| Formula | Symmetry | Method | Result | experiment |
|---|---|---|---|---|
| La6YAg2 | C2/m, monoclinic | r²SCAN | formation energy relative to the convex hull 7 meV/atom; E_coh per atom 3.84 eV/atom; calculated density 6.42 g cm⁻³ | - |
| C15H14N2O | P21, monoclinic | r²SCAN+rVV10 | formation energy relative to the convex hull 152 meV/atom; E_coh per atom 5.13 eV/atom; calculated density 1.35 g cm⁻³ | - |
| Y2VO4(PO4) | I-4m2, tetragonal | r²SCAN | formation energy relative to the convex hull 6 meV/atom; E_coh per atom 6.54 eV/atom; calculated density 4.23 g cm⁻³ | - |
| C7H24NNaO5S2 | P-1, triclinic | r²SCAN+rVV10 | formation energy relative to the convex hull 58 meV/atom; E_coh per atom 3.94 eV/atom; calculated density 1.34 g cm⁻³ | - |
| hydrogen bromide phase III | - | r²SCAN+rVV10 | formation energy relative to the convex hull 0.0 meV/atom; E_coh per atom 2.17 eV/atom; calculated density 3.13 g cm⁻³ | HBr (cubic, Fm-3m): density 2.78 g/cm³ (100 K) |
| C5H6AuCl2N11 | P-1 | r²SCAN+rVV10 | formation energy relative to the convex hull 525 meV/atom; E_coh per atom 4.23 eV/atom; calculated density 2.61 g cm⁻³; ΔEf with SOC 0.237 eV/atom | - |
| PdTcBr6 | C2/m, monoclinic | r²SCAN+rVV10 | formation energy relative to the convex hull 45 meV/atom; E_coh per atom 2.96 eV/atom; calculated density 4.87 g cm⁻³ | - |
| SrBiBSe4 | C2/m, monoclinic | r²SCAN+rVV10 | formation energy relative to the convex hull 61 meV/atom; E_coh per atom 3.94 eV/atom; calculated density 5.57 g cm⁻³; ΔEf with SOC -0.825 eV/atom | - |
| CeB4O6(OH)2Cl | Cc | r²SCAN+U | formation energy relative to the convex hull 0.0 meV/atom; calculated density 3.36 g cm⁻³ | - |
| RaRu2Xe5F22 | Fmmm, orthorhombic | r²SCAN | formation energy relative to the convex hull 0.0 meV/atom; E_coh per atom 2.66 eV/atom; calculated density 4.26 g cm⁻³; ΔEf with SOC -1.559 eV/atom | - |
| CuNi2TeO6 | P1, triclinic | r²SCAN+U | formation energy relative to the convex hull 26 meV/atom; calculated density 6.37 g cm⁻³; ΔEf with SOC -1.133 eV/atom | - |
| CaCuGe2O6 | C2/c, monoclinic | r²SCAN | formation energy relative to the convex hull 71 meV/atom; E_coh per atom 4.99 eV/atom; calculated density 4.35 g cm⁻³ | - |